Computed values

We ran r2SCAN+rVV10 on tetragonal AgCu16Mg8Ge7Te32 in #121 and found that its net magnetic moment is 0.00 μB per atom.

When LaY2Mg6 in P6/mmm is calculated with r2SCAN, the net magnetic moment is 0.00 μB per atom.

When monoclinic CaPuGe2O7 in #5 is calculated with r2SCAN+U, the net magnetic moment is 0.36 μB per atom.

We ran r2SCAN+U on monoclinic Ba2CaCuNi2F14 in #9 and found that its net magnetic moment is 0.05 μB per atom.

We ran HSE06+D3(BJ) on 1T-VSe2 (P = 0.5 GPa) and found that its net magnetic moment is 0.34 μB per atom.

We ran r2SCAN on orthorhombic HfNi6Al6 in #71 and found that its net magnetic moment is 0.06 μB per atom.

When rhombohedral Rb3ZnSbSe in #160 is calculated with r2SCAN, the net magnetic moment is 0.00 μB per atom.

When monoclinic TcPoF6 in #12 is calculated with r2SCAN+rVV10, the net magnetic moment is 0.00 μB per atom.